| formula | method | remark | result |
|---|---|---|---|
| HfO2 (001) (tetragonal zirconia structure)/Au (111) interface | r²SCAN+rVV10 | this method failed a lab check: a work of adhesion's change between two substrates | interface separation energy 0.560 J m⁻²; W_adh (upper limit 2 × metal surface energy) 0.565 J m⁻²; contact angle θ 123 deg |
| orthorhombic Zn2SnO4 (010) [spinel (110)] on top of cubic BAs (110) | r²SCAN+rVV10 | - | work of separation per unit area 2.69 J m⁻²; shortest interatomic distance across the interface 1.40 Å; interface dipole (ID) -0.97 eV |
| rhombohedral Ba3P2O8 (0001) on top of rhombohedral Ga2O3 (01-12) | r²SCAN+rVV10 | - | work of separation per unit area 0.775 J m⁻²; shortest interatomic distance across the interface 1.92 Å; interface dipole (ID) -2.39 eV |
| cubic PbTe (110) on top of cubic CsPbCl3 (110) | r²SCAN+rVV10 | - | work of separation per unit area 0.365 J m⁻²; shortest interatomic distance across the interface 3.08 Å; interface dipole (ID) 0.0429 eV |
| cubic SrF2 (110) on top of orthorhombic LaInO3 (100) | r²SCAN+rVV10 | - | work of separation per unit area 0.963 J m⁻²; shortest interatomic distance across the interface 2.43 Å; interface dipole (ID) -0.672 eV |
| cubic TiW (110) [bcc (110)] on top of orthorhombic HfGeTe4 (010) | r²SCAN+rVV10 | this method failed a lab check: work of separation | work of separation per unit area 2.10 J m⁻² |
| orthorhombic Bi2SiO5 (110) on top of orthorhombic Bi2GeO5 (110) | r²SCAN+rVV10 | - | work of separation per unit area 1.76 J m⁻²; shortest interatomic distance across the interface 2.16 Å; interface dipole (ID) -0.126 eV |
| cubic MgO (100) on top of cubic ScF3 (100) | r²SCAN+rVV10 | - | work of separation per unit area 0.30 J m⁻²; shortest interatomic distance across the interface 2.12 Å; interface dipole (ID) 0.46 eV |
| hexagonal Co (0001) on top of trigonal TiSe2 (0001) | r²SCAN+rVV10 | - | work of separation per unit area 1.38 J m⁻²; shortest interatomic distance across the interface 2.33 Å; contact potential difference -0.23 eV |
| cubic Pt (111) on top of trigonal MgO2H2 (0001) | r²SCAN+rVV10 | this method failed a lab check: work of separation | work of separation per unit area 0.522 J m⁻² |
| hexagonal Al5C3N (0001) on top of tetragonal AlInAs2 (112) [zincblende (110)] | r²SCAN+rVV10 | - | work of separation per unit area 0.45 J m⁻²; shortest interatomic distance across the interface 2.19 Å; interface dipole (ID) -0.81 eV |
| N-terminated Ta2N (−12−11) (ε-Fe2N type)/Re (0001) interface | r²SCAN+rVV10 | - | interface separation energy 4.17 J m⁻²; W_adh (upper limit 2 × metal surface energy) 4.17 J m⁻²; contact angle θ 72.6 deg; interlayer distance at the interface 1.36 Å |
| cubic ZrO2 (110) on top of monoclinic GdTaO4 (001) | r²SCAN+rVV10 | - | work of separation per unit area 1.98 J m⁻²; shortest interatomic distance across the interface 1.92 Å; interface dipole (ID) -1.07 eV |
| cubic ZrIr3 (100) on top of orthorhombic SrSnO3 (010) | r²SCAN+rVV10 | this method failed a lab check: work of separation | work of separation per unit area 3.56 J m⁻² |
| trigonal SrMg2Bi2 (10-11) on top of orthorhombic Ag2GeS3 (100) | r²SCAN+rVV10 | - | work of separation per unit area 0.700 J m⁻²; shortest interatomic distance across the interface 2.48 Å; interface dipole (ID) -1.03 eV |
| orthorhombic Sr3GeO (010) on top of cubic MgTe2 (100) | r²SCAN+rVV10 | - | work of separation per unit area 1.58 J m⁻²; shortest interatomic distance across the interface 2.01 Å; interface dipole (ID) -2.42 eV |
| hexagonal Pd2Si (11-21) on top of tetragonal Y2BiO2 (101) | r²SCAN+rVV10 | - | work of separation per unit area 1.37 J m⁻²; shortest interatomic distance across the interface 1.74 Å; contact potential difference 1.38 eV |
| P-4m2 AlGaAs2(112) [zincblende (110)] on P-4m2 AlInP2(112) [zincblende (110)], fit 2 | r²SCAN+rVV10 | - | work of separation per unit interface area 1.93 J m⁻²; shortest interatomic distance across the interface 2.36 Å; interfacial dipole step Δ_dip 0.08 eV |
| P63/mmc Re(10-10) on F-43m AlSb(110) | r²SCAN+rVV10 | this method failed a lab check: work of separation | work of separation per unit area 2.31 J m⁻² |
| Fm-3m HfN(100) on Pnnm PtO2(110) | r²SCAN+rVV10 | this method failed a lab check: work of separation | work of separation per unit area 4.88 J m⁻² |
| TiO2 (110) [P4_2/mnm] on top of tetragonal TlInTe2 (211) | r²SCAN+rVV10 | - | work of separation per unit area 0.44 J m⁻²; shortest interatomic distance across the interface 2.24 Å; interface dipole (ID) 0.09 eV |
| CaF2 (111) (fluorite type)/Sc (0001) interface | r²SCAN+rVV10 | this method failed a lab check: a work of adhesion's change between two substrates | interface separation energy 0.77 J m⁻²; W_adh (upper limit 2 × metal surface energy) 0.77 J m⁻²; contact angle θ 119 deg |
| tetragonal Mn2Au (001) on top of cubic LaTe (100) | r²SCAN+rVV10 | - | work of separation per unit area 1.80 J m⁻²; shortest interatomic distance across the interface 3.27 Å; contact potential difference 1.82 eV |